Within r2SCAN, AuCr2Se4 (gold chromium selenide) (#227) is found to have an isochoric heat capacity (50 K) of 56.0 J/(mol K), an isochoric heat capacity (100 K) of 114.1 J/(mol K), an isochoric heat capacity (200 K) of 154.7 J/(mol K), an isochoric heat capacity (298 K) of 165.2 J/(mol K), an isochoric heat capacity (600 K) of 172.2 J/(mol K) and an isochoric heat capacity (1000 K) of 173.6 J/(mol K).